First-principles data

At the r²SCAN+rVV10 level, Cs$_2$RbGe$_2$Br$_7$ [No. 12] shows an average Bader charge of Cs of 0.86 e, an average Bader charge of Rb of 0.89 e, an average Bader charge of Ge of 0.98 e and an average Bader charge of Br of -0.65 e.
At the r2SCAN level, Ag$_2$PtO$_4$ [No. 12] shows a C$_{44}$ of 33.1 GPa, a C$_{55}$ of 47.6 GPa, a C$_{66}$ of 9.5 GPa, a C$_{15}$ of -25.1 GPa, a C$_{25}$ of -27.9 GPa and a C$_{35}$ of -53.1 GPa.
At the r2SCAN level, MgZn$_2$S$_3$ [No. 36] shows a Kurtz–Perry effective second-harmonic generation coefficient d$_{KP}$ of 3.04 pm/V, a largest nonlinear optical coefficient d with fundamental and second harmonic polarised in the same direction of 6.11 pm/V and a nonlinear optical Miller delta δ$_M$ of 0.057 pm/V.
At the r2SCAN level, LaAu$_5$Zn [No. 119] shows an average Bader charge of La of 1.73 e, an average Bader charge of Au of -0.47 e and an average Bader charge of Zn of 0.60 e.
At the r2SCAN level, CrZnAl2 [I-4m2] shows an unscreened free-carrier plasma energy ħω_p of 4.89 eV, a minimum Drude plasma frequency over polarization directions of 3.29 eV, a lowest plasmon energy ħω_pl of 16.17 eV, a total solar absorptance of an opaque surface of 40 %, a visible transmittance T$_{vis}$ at a film thickness of 10 nm of 21 % and a width of the energy range where the principal components of Re ε differ in sign of 0.00 eV.
According to r2SCAN, Zr$_2$ON$_2$ [No. 1] has a shear modulus μ of 99.1 GPa, an elastic modulus of 257 GPa, a negative ratio of transverse to axial strain of 0.30, a mass density of 5.76 g/cm³, an inverse volume compressibility of 212 GPa and a universal elastic anisotropy index of 0.03.
At the r²SCAN+rVV10 level, a-Si$_{0.833}$C$_{0.077}$N$_{0.09}$:H (22 at.% H, ρ = 2.010 g/cm³) (remark: a learned potential made the glass; the alloy has partly unmixed) shows a dielectric constant (electronic part) of 11.0 and a static dielectric constant κ of 12.5.
At the r2SCAN level, Ca$_5$MnP$_4$ [No. 8] shows a max. atomic-sphere spin moment m$_s$ of 3.99 Bohr magnetons.
According to r2SCAN, ordered MoAs$_{0.5}$P$_{0.5}$ [No. 44] has a ρλ product along the least favorable axis of 14.3 ×10⁻¹⁶ Ω m².
At the PBEsol with spin–orbit coupling level, TaW [No. 74] shows an a-axis resistivity at room temperature of 6.3 micro-ohm cm, an electrical resistivity along the b axis at room temperature of 7.3 micro-ohm cm and a ρ$_c$(300 K) of 9.2 micro-ohm cm.
At the r2SCAN level, the (001) surface of Sr4ZnIn3 [P4/mmm] (ending in half a plane of Zn over Sr) shows a γ$_{surf}$ of 0.77 J m-2.
According to HSE06, oxygen on the fluorine site in SrMgSbF [No. 129] has a charge-state transition level (0/-) referenced to the VBM of 0.03 eV and a charge-state transition level (0/-) under the CBM of 1.65 eV.
According to HSE06, Hf$_2$ZrVN$_4$ [No. 156] (remark: doubtful: it includes the strain energy of another functional's geometry) has an E$_{form}$ of -1.47 eV per atom.
At the r²SCAN with HSE06 band edges level, a beryllium vacancy defect in chalcopyrite BeGeAs$_2$ (at the defect's most favorable μ limit) (remark: further charges may be stable) shows a defect formation energy E^f for a mid-gap Fermi level of 1.56 eV.
At the r²SCAN+rVV10 level, BaSr3Ni [I4mm] shows a reflectance dip wavelength of 440 nm and a reflectivity at the dip of 51 %.
At the r²SCAN+rVV10 level, Sb(SeH)Se [No. 62] shows a mean atoms-in-molecules (AIM) basin volume for Sb of 24.1 Å^3, a mean atoms-in-molecules (AIM) basin volume for H of 7.2 Å^3 and a mean atoms-in-molecules (AIM) basin volume for Se of 30.2 Å^3.
At the r2SCAN level, CaCu$_2$F$_{11}$ [No. 140] shows an atomic volume of 13.5 A^3/atom.
According to rev-vdW-DF2, Ga$_2$GeTe [No. 122] has an E$_{form}$ of -0.18 eV per atom.
According to r²SCAN+U, FeVMoO$_7$ [No. 2] has an ω$_{max}$ of 1036 cm^-1, a highest Γ-point LO phonon wavenumber of 1029 cm^-1, an average phonon frequency of 395 cm^-1, a Debye temperature from the mean phonon frequency of 757 K, a width of the largest phonon bandgap of 177 cm^-1 and an E$_{ZPE}$ of 73.4 meV per atom.
According to r2SCAN, BaRhInSn [No. 160] has a reflectance at 450 nm of 33 %, a reflectance at 550 nm of 49 %, a reflectance at 633 nm of 51 % and a reflectance at 650 nm of 51 %.
According to r2SCAN, EuMo$_2$Ge$_2$N [No. 123] has an E$_{form}$ of -0.55 eV per atom.
At the r²SCAN+DMFT at 600 K with a fixed double counting, paramagnetic, with an assumed rate for phonons level, LuMnGa [Pnma] (double counting: fixed, bands: r2scan, kelvin: 600) shows a ρ$_{DMFT}$(600 K) of 231 micro-ohm cm and a S(600 K) from paramagnetic DMFT of -4 uV/K.
At the r2SCAN level, Sc$_6$AsP$_2$Sb$_3$ [No. 12] shows an average distance from As to its 6 nearest neighbors of 2.742 angstrom and an average distance from P to its 6 nearest neighbors of 2.697 angstrom.
According to r²SCAN+rVV10, Sr$_5$Mo$_2$P$_7$ [No. 2] has an effective mass of electrons of 1.20 m_0.